trigonal Sm<sub>2</sub>O<sub>2</sub>S (P-3m1, No. 164), temperature: 600 K; r²SCAN; cutoff frequency for 50% of the phonon heat transport: 69 cm^-1; cutoff frequency for 90% of the phonon heat transport: 148 cm^-1
trigonal La<sub>2</sub>TeS<sub>2</sub> (P-3m1, No. 164), temperature: 300 K; r²SCAN+rVV10; cutoff frequency for 50% of the phonon heat transport: 51 cm^-1; cutoff frequency for 90% of the phonon heat transport: 93 cm^-1
trigonal BaCaFe<sub>4</sub>O<sub>8</sub> (P-31m, No. 162), temperature: 300 K; r²SCAN+U; cutoff frequency for 50% of the phonon heat transport: 54 cm^-1; cutoff frequency for 90% of the phonon heat transport: 256 cm^-1
trigonal Ga<sub>2</sub>Al<sub>4</sub>O<sub>9</sub> (P-3c1, No. 165), temperature: 300 K; r²SCAN; cutoff frequency for 50% of the phonon heat transport: 107 cm^-1; cutoff frequency for 90% of the phonon heat transport: 196 cm^-1
tetragonal Ba<sub>2</sub>S<sub>3</sub> (I4<sub>1</sub>md, No. 109), temperature: 300 K; r²SCAN+rVV10; cutoff frequency for 50% of the phonon heat transport: 38 cm^-1; cutoff frequency for 90% of the phonon heat transport: 116 cm^-1
celsian (BaAl<sub>2</sub>Si<sub>2</sub>O<sub>8</sub>), temperature: 300 K; r²SCAN; cutoff frequency for 50% of the phonon heat transport: 57 cm^-1; cutoff frequency for 90% of the phonon heat transport: 391 cm^-1
tetragonal HgBeS<sub>2</sub> (I-42d, No. 122), temperature: 300 K; r²SCAN; cutoff frequency for 50% of the phonon heat transport: 37 cm^-1; cutoff frequency for 90% of the phonon heat transport: 193 cm^-1
rhombohedral TiTa(PO<sub>4</sub>)<sub>3</sub> (R3c, No. 161), temperature: 300 K; r²SCAN; cutoff frequency for 50% of the phonon heat transport: 79 cm^-1
RbTmS2 (R-3m), at 300 K; r²SCAN+rVV10; cutoff frequency for 50% of the phonon heat transport: 59 cm^-1; cutoff frequency for 90% of the phonon heat transport: 107 cm^-1
IrF3 (R-3c), at 300 K; r²SCAN; cutoff frequency for 50% of the phonon heat transport: 73 cm^-1; cutoff frequency for 90% of the phonon heat transport: 134 cm^-1
orthorhombic Sr<sub>3</sub>ScP<sub>3</sub> (Pnma, No. 62), temperature: 600 K; r²SCAN+rVV10; cutoff frequency for 50% of the phonon heat transport: 48 cm^-1; cutoff frequency for 90% of the phonon heat transport: 148 cm^-1
trigonal CaAl<sub>12</sub>Si<sub>4</sub>O<sub>27</sub> (P-3, No. 147), temperature: 600 K; r²SCAN; cutoff frequency for 50% of the phonon heat transport: 108 cm^-1; cutoff frequency for 90% of the phonon heat transport: 384 cm^-1
orthorhombic SrO<sub>3</sub> (Aea2, No. 41), temperature: 300 K; r²SCAN; cutoff frequency for 50% of the phonon heat transport: 57 cm^-1
Na₃Mg₂UTe₆ (sodium magnesium uranium telluride) (C2/m, no. 12), 300 K; r²SCAN+rVV10; cutoff frequency for 50% of the phonon heat transport: 35 cm^-1; cutoff frequency for 90% of the phonon heat transport: 72 cm^-1
orthorhombic LiMn<sub>4</sub>O<sub>8</sub> (P2<sub>1</sub>2<sub>1</sub>2<sub>1</sub>, No. 19), temperature: 600 K; r²SCAN+U; cutoff frequency for 50% of the phonon heat transport: 72 cm^-1; cutoff frequency for 90% of the phonon heat transport: 130 cm^-1
triclinic KNd(SO<sub>4</sub>)<sub>2</sub> (P-1, No. 2), temperature: 300 K; r²SCAN; cutoff frequency for 50% of the phonon heat transport: 45 cm^-1; cutoff frequency for 90% of the phonon heat transport: 193 cm^-1
tetragonal LaZnPO (P4/nmm, No. 129), temperature: 300 K; r²SCAN; cutoff frequency for 50% of the phonon heat transport: 68 cm^-1; cutoff frequency for 90% of the phonon heat transport: 327 cm^-1
rhombohedral Zn<sub>2</sub>ScSbO<sub>6</sub> (R3, No. 146), temperature: 600 K; r²SCAN; cutoff frequency for 50% of the phonon heat transport: 61 cm^-1; cutoff frequency for 90% of the phonon heat transport: 267 cm^-1
CaMnP2O7 (P-1), at 300 K; r²SCAN+U; cutoff frequency for 50% of the phonon heat transport: 69 cm^-1; cutoff frequency for 90% of the phonon heat transport: 240 cm^-1
CaBi4Si3O13 (P63), at 300 K; r²SCAN; cutoff frequency for 50% of the phonon heat transport: 43 cm^-1; cutoff frequency for 90% of the phonon heat transport: 345 cm^-1
monoclinic La<sub>3</sub>BiO<sub>3</sub> (C2/m, No. 12), temperature: 600 K; r²SCAN; cutoff frequency for 50% of the phonon heat transport: 38 cm^-1; cutoff frequency for 90% of the phonon heat transport: 131 cm^-1
orthorhombic Ba<sub>2</sub>MgBiAs (Cmc2<sub>1</sub>, No. 36), temperature: 600 K; r²SCAN+rVV10; cutoff frequency for 50% of the phonon heat transport: 32 cm^-1; cutoff frequency for 90% of the phonon heat transport: 79 cm^-1
AgNiIrF6 (P-31c), at 300 K; r²SCAN+U; cutoff frequency for 50% of the phonon heat transport: 46 cm^-1; cutoff frequency for 90% of the phonon heat transport: 145 cm^-1
La2TiVO6 (P21/c), at 600 K; r²SCAN+U; cutoff frequency for 50% of the phonon heat transport: 52 cm^-1; cutoff frequency for 90% of the phonon heat transport: 199 cm^-1
monoclinic AgAuS<sub>2</sub> (C2/m, No. 12), temperature: 600 K; r²SCAN+rVV10; cutoff frequency for 50% of the phonon heat transport: 66 cm^-1; cutoff frequency for 90% of the phonon heat transport: 237 cm^-1
monoclinic AgMg<sub>2</sub>InSe<sub>4</sub> (Cm, No. 8), temperature: 300 K; r²SCAN+rVV10; cutoff frequency for 50% of the phonon heat transport: 52 cm^-1; cutoff frequency for 90% of the phonon heat transport: 96 cm^-1
orthorhombic NdYbS<sub>3</sub> (Cmcm, No. 63), temperature: 600 K; r²SCAN; cutoff frequency for 50% of the phonon heat transport: 49 cm^-1; cutoff frequency for 90% of the phonon heat transport: 130 cm^-1
triclinic RuP<sub>3</sub>O<sub>9</sub> (P-1, No. 2), temperature: 300 K; r²SCAN; cutoff frequency for 50% of the phonon heat transport: 57 cm^-1; cutoff frequency for 90% of the phonon heat transport: 207 cm^-1
monoclinic MgP<sub>4</sub> (P2<sub>1</sub>/c, No. 14), temperature: 300 K; r²SCAN; cutoff frequency for 50% of the phonon heat transport: 72 cm^-1; cutoff frequency for 90% of the phonon heat transport: 209 cm^-1
rhombohedral Ba<sub>2</sub>PtSe (R-3m, No. 166), temperature: 600 K; r²SCAN+rVV10; cutoff frequency for 50% of the phonon heat transport: 39 cm^-1; cutoff frequency for 90% of the phonon heat transport: 89 cm^-1
orthorhombic TaPt<sub>3</sub> (Pmmn, No. 59), temperature: 600 K; r²SCAN; cutoff frequency for 50% of the phonon heat transport: 74 cm^-1; cutoff frequency for 90% of the phonon heat transport: 136 cm^-1
orthorhombic CsHo<sub>2</sub>Ag<sub>3</sub>Te<sub>5</sub> (Cmcm, No. 63), temperature: 300 K; r²SCAN+rVV10; cutoff frequency for 50% of the phonon heat transport: 21 cm^-1; cutoff frequency for 90% of the phonon heat transport: 56 cm^-1